DFT results

formula & symmetry & functional & unit cell volume (2 atoms) [Å³] \\
\hline
L10 FeNi & P4/mmm & DFT-r2SCAN & 22.34 \\